Calculated properties

## monoclinic Ba₂P₂Se₆ (P2₁/c), selenium monovacancy, 4e position (0.33, 0.52, 0.26), grown under conditions most conducive to this defect
r2SCAN+rVV10 with HSE06 band edges results
formation energy (E_F = E_g/2): 0.58 eV

## triclinic Mg₂V₂O₇ (P1̄), interstitial oxygen, growth conditions most conducive to defect formation
r2SCAN with HSE06 band edges results
formation energy (E_F = E_g/2): 2.48 eV

## rhombohedral Bi₂ZnZrO₆ (R3), chromium on the zirconium site, growth conditions most conducive to defect formation
r2SCAN with HSE06 band edges results
formation energy (E_F = E_g/2): -0.05 eV

## tetradymite-type Sb₂Te₂Se (R3̄m), hydrogen interstitial, growth conditions most conducive to defect formation
r2SCAN+rVV10 with HSE06 band edges results
formation energy (E_F = E_g/2): 1.74 eV

## tetragonal Hf₃SiO₈ (I4̄2m), oxygen monovacancy, 8i, frac. coords. 0.2 0.2 0.42, growth conditions minimizing the defect's E_form
r2SCAN with HSE06 band edges results
formation energy (E_F = E_g/2): 0.06 eV

## InAlSb2 (I-42d), In vacancy, in the growth that favours it most
r2SCAN+rVV10 with HSE06 band edges results
formation energy (E_F = E_g/2): 2.15 eV

## tetragonal Ag₂BeGeS₄ (I4̄), germanium-on-sulfur antisite defect, growth conditions most conducive to defect formation
r2SCAN with HSE06 band edges results
formation energy (E_F = E_g/2): 2.39 eV

## orthorhombic Ag₂CdSiS₄ (Pmn2₁), silicon monovacancy, growth conditions most conducive to defect formation
r2SCAN with HSE06 band edges results
remark: further charges may be stable
formation energy (E_F = E_g/2): 2.15 eV

## orthorhombic Ba₂Si (Pnma), interstitial barium, growth conditions most conducive to defect formation
r2SCAN with HSE06 band edges results
remark: further charges may be stable
formation energy (E_F = E_g/2): 1.52 eV

## tetragonal Cu₂GaAlTe₄ (I4̄), tellurium monovacancy, growth conditions most conducive to defect formation
r2SCAN+rVV10 with HSE06 band edges results
remark: further charges may be stable
formation energy (E_F = E_g/2): 2.41 eV

## orthorhombic CdSnAsP (I2₁2₁2₁), hydrogen interstitial, growth conditions most conducive to defect formation
r2SCAN+rVV10 with HSE06 band edges results
formation energy (E_F = E_g/2): 1.07 eV

## rhombohedral Bi₃SbTe₆ (R3̄m), bromine on the tellurium site, 3a (0, 0, 0), allowed μ_i giving the lowest defect ΔH_f
r2SCAN+rVV10 with HSE06 band edges results
remark: further charges may be stable
formation energy (E_F = E_g/2): 0.26 eV

## Na2CuH3 (Cmce), H vacancy, site 8f at 0 0.16 0.95, in equilibrium with the phases into which the crystal would decompose
r2SCAN with HSE06 band edges results
remark: further charges may be stable
formation energy (E_F = E_g/2): 1.14 eV

## 2H delafossite AgAlO₂, aluminum monovacancy, chemical potentials set by the host's decomposition products
r2SCAN with HSE06 band edges results
remark: further charges may be stable
formation energy (E_F = E_g/2): 4.64 eV

## monoclinic K₂ZrGe₂O₇ (C2/c), barium on the potassium site, growth conditions most conducive to defect formation
r2SCAN with HSE06 band edges results
formation energy (E_F = E_g/2): -0.43 eV

## cubic PtIn₆Ge₂O₉ (Fm3̄m), indium-on-platinum antisite defect, growth conditions most conducive to defect formation
r2SCAN with HSE06 band edges results
formation energy (E_F = E_g/2): 2.60 eV